Calculated properties

CsPu$_{2}$F$_{7}$ (cesium plutonium fluoride) in Cmmm by r²SCAN+U → energy above hull 51 meV/atom, density 6.12 g/cm³
Na$_{2}$AlSi$_{3}$O$_{8}$(OH) in P$\bar{1}$ by r2SCAN → mean phonon frequency (Na) 172 cm-1, mean phonon frequency (Al) 491 cm-1, mean phonon frequency (H) 1507 cm-1, mean phonon frequency (Si) 599 cm-1, mean phonon frequency (O) 511 cm-1
CeAuZn intermetallic in Pnma by r2SCAN → shear modulus 24.1 GPa, Young's modulus 65.1 GPa, Poisson ratio 0.35, density 10.2 g/cm³, hydrostatic bulk modulus 68.8 GPa, universal anisotropy index 0.64
Sr2NbN3 in C2/c, S on N's site, site 8f at 0.17 0.34 0.37 by r²SCAN with HSE06 band edges → emission width at 300 K (hole capture at charge 0) 0.50 eV
NbS$_{3}$-I in P$\bar{1}$, at 600 K by r²SCAN+rVV10 → lattice thermal conductivity 5.6 W/(m K), isotopically pure lattice thermal conductivity 5.6 W/(m K), lattice thermal conductivity in 100 nm grains 3.9 W/(m K), lattice thermal diffusivity 2.7 mm²/s, isochoric heat capacity 2.07 MJ/(m³ K), heat capacity weighted anharmonic linewidth percent of frequency 2.1
zinc-blende InP, -1.5% biaxial strain in the (110) plane by r2SCAN → lowest optical phonon at the zone centre (negative if imaginary) 300.9 cm⁻¹, mean lattice thermal conductivity at 300 K 74.01 W/(m K), mean lattice thermal conductivity at 300 K with a single isotope of each element 74.82 W/(m K) [observed: unstrained InP (F-43m): thermal conductivity 67 W/(m K) (298 K)]
Cs$_{2}$LiAmI$_{6}$ (cesium lithium americium iodide) in Fm$\bar{3}$m by HSE06 → calculated least direct gap 1.64 eV
Na$_{2}$CuH$_{3}$ (sodium copper hydride) in Cmce, self-localized hole by r2SCAN → trapping energy 0.16 eV
Ba$_{2}$SbO$_{2}$Se$_{2}$ in I4/mmm by r2SCAN → field gradient Vzz (Se) 28.4 ×10²¹ V/m², field gradient's asymmetry (Se) 0.00
1T'-MoTe$_{2}$(001) on top of cubic MnS(100) by r²SCAN+rVV10 → shortest distance across 3.41 Å, interface dipole -0.03 eV
CoPtPd$_{2}$Si$_{5}$ (cobalt platinum palladium silicide) in P3m1, -3% uniaxial strain along [0001] by HSE06 → calculated band gap 0.00 eV
NbCo$_{4}$Ir intermetallic in F$\bar{4}$3m by r2SCAN → reflectance (450 nm) 57 %, reflectance (550 nm) 56 %, reflectance (633 nm) 58 %, reflectance (650 nm) 59 %
MgFeTeO$_{6}$ in P312 by r²SCAN+U → magnetic moment 0.00 μB/atom
Ca$_{2}$Rh$_{3}$PdGa$_{4}$ intermetallic in P$\bar{4}$m2 by r2SCAN → electrons per atom (filled shells, Rh 4d) 8.5, band centre from the Fermi level (filled shells, Rh 4d) -2.45 eV, electrons per atom (filled shells, Pd 4d) 9.3, band centre from the Fermi level (filled shells, Pd 4d) -3.57 eV, electrons per atom (filled shells, Ga 4s) 1.2, band centre from the Fermi level (filled shells, Ga 4s) -6.83 eV
Rb$_{3}$InTh$_{2}$Te$_{6}$ (rubidium indium thorium telluride) in C2/m by r²SCAN+rVV10 → mean Bader basin volume (Rb) 30.3 Å³, mean Bader basin volume (In) 31.1 Å³, mean Bader basin volume (Th) 24.8 Å³, mean Bader basin volume (Te) 51.4 Å³
Ba3La4O9 in R3 by r2SCAN → nearest neighbours (La–O) 2.32 Å, nearest neighbours (Ba–O) 2.60 Å
Cu$_{2}$NiF$_{6}$ (copper nickel fluoride) in C2/c by r²SCAN+U → magnetic moment 0.00 μB/atom
KPdCl$_{2}$F in P4/mmm by r²SCAN shifted to the HSE06 gap → refractive index at long wavelengths 2.58, electronic permittivity 6.66, refractive index at 589 nm 3.47, birefringence at long wavelengths 0.636, birefringence at 589 nm 1.286, onset of direct absorption at 1 per μm 2.41 eV
Zn$_{3}$BeO$_{4}$ (zinc beryllium oxide) in Pmn2$_{1}$ by r2SCAN → elastic constant (C11) 243 GPa, elastic constant (C12) 129 GPa, elastic constant (C13) 114 GPa, elastic constant (C22) 249 GPa, elastic constant (C23) 115 GPa, elastic constant (C33) 283 GPa
KNb$_{2}$PS$_{10}$ in Pca2$_{1}$ by r²SCAN+rVV10 → elastic constant (C44) 4.9 GPa, elastic constant (C55) 7.4 GPa, elastic constant (C66) 15.9 GPa
MnCoAs (manganese cobalt arsenide) in Pnma by r2SCAN → site moments (Mn) 3.69 μB, site moments (Co) -0.63 μB, site moments (As) -0.05 μB
Ag$_{2}$HgSiSe$_{2}$Te$_{2}$ in Aem2 by r2SCAN (remark: doubtful: two programs disagree under PBEsol) → refractive index at 589 nm 3.342
Na3AlTe3 in P21/c by r²SCAN+rVV10 → shear modulus 8 GPa, Young's modulus 22 GPa
AlAg5Cl8 in I-4m2 by r²SCAN+rVV10 → volume 27.7 Å³/atom